Zr/AlN (13 ML)/GaN at +0% strain with In in channel plane 2 was studied in PBE (remark: planes in order from the GaN), where its sheet electron density equals 43.4 10¹²/cm², its mean value of the barrier height equals 1.32 eV, its minimum nitride-plane buckling equals 0.57 angstrom, its depth of the confined electron gas equals 3.65 angstrom and its sub-band splitting equals 0.884 eV.

Within PBE, the −0.7%-strained heterostructure on GaN with the barrier sequence (AlN)_13(GaN)_1, a top contact of NbC and In incorporated in channel plane 4 (remark: planes in order from the GaN) is found to have a sheet electron density of 21.8 10¹²/cm², a mean value of the barrier height of 2.10 eV, a minimum nitride-plane buckling of 0.59 angstrom, a depth of the confined electron gas of 7.97 angstrom and a sub-band splitting of 1.05 eV.

Within LDA, +0%-strained GaN heterostructure with four AlN and then three GaN monolayers, a top layer of NbN and indium in plane 2 of the channel (remark: planes in order from the GaN) is found to have a sheet electron density of 6.58 10¹²/cm², a mean value of the barrier height of 1.45 eV, a minimum nitride-plane buckling of 0.55 angstrom, a depth of the confined electron gas of 3.56 angstrom and a sub-band splitting of 0.806 eV.

Within PBE, HfN/13 ML AlN/GaN at −2.4% strain with In in channel monolayer 2 (remark: planes in order from the GaN) is found to have a sheet electron density of 37.7 10¹²/cm², a mean value of the barrier height of 1.62 eV, a minimum nitride-plane buckling of 0.60 angstrom, a depth of the confined electron gas of 3.72 angstrom and a sub-band splitting of 1.10 eV.